Calculated properties

SevenNet-0 (machine-learned potential) run on cubic Pb2FeZrO6 (Fm-3m) finished: volume of the conventional unit cell = 537.4 Å³, number of atoms in the cell = 40
r2SCAN run on ScNiGe (Pnma) finished: volume of the conventional unit cell = 184.8 Å³, number of formula units Z = 4, volume per atom = 15.40 Å³
GAM run on monoclinic Be2Ge2PAs3 (C2) finished: cell volume (16 atoms) = 321.2 Å³
LDA run on hexagonal Al2CO (aluminum monoxycarbide) (P-6m2) finished: unit cell volume = 41.05 Å³, number of atoms in the cell = 4, volume per atom = 10.26 Å³
SevenNet-0 (machine-learned potential) run on tetragonal perovskite NbSrO3 (I4/mcm) finished: conventional cell volume = 271.5 Å³, number of atoms in the cell = 20
r²SCAN+rVV10 run on LaNiGe2 (Cmcm) finished: unit cell volume (Z = 4) = 305.6 Å³
MACE-MPA-0 (machine-learned potential) run on monoclinic Zn3MgSeSTe2 (Cm) finished: unit-cell volume = 425.9 Å³, number of formula units Z = 2
TPSS run on Heusler InNi2Mg finished: conventional cell volume = 230.3 Å³, number of formula units Z = 4
r2SCAN run on α-hafnium tungstate finished: unit cell volume = 771.3 Å³, number of atoms in the cell = 44
PBEsol run on tetragonal Zn4PdPt2 (I4/mmm) finished: cell volume (Z = 2) = 213.3 Å³, volume per atom = 15.23 Å³
r²SCAN+rVV10 run on orthorhombic GaSnO4B (Pmc21) finished: volume of the unit cell (Z = 4) = 337.7 Å³
PBEsol run on monoclinic Zr3Sr2O8 (C2/m) finished: unit cell volume = 394.6 Å³, number of atoms in the cell = 26, volume per atom = 15.18 Å³
PBEsol run on tetragonal Pd6ZrSc (P4/mmm) finished: cell volume = 123.7 Å³, number of formula units Z = 1
SevenNet-l3i5 (machine-learned potential) run on monoclinic TaTl2CsO4 (Cm) finished: unit cell volume (16 atoms) = 400.5 Å³, volume per atom = 25.03 Å³
PBEsol+D3 run on hexagonal cadmium telluride finished: unit-cell volume (Z = 2) = 131.2 Å³
PBEsol run on tetragonal Pb2ZnBa (I4/mmm) finished: volume of the conventional unit cell = 457.9 Å³, number of formula units Z = 4